Calculated properties

With r2SCAN+U, we obtain for W₂(PO₄)₃ (space group No. 148) a calculated least direct gap of 1.60 eV and a calculated band gap with spin-orbit coupling of 1.39 eV.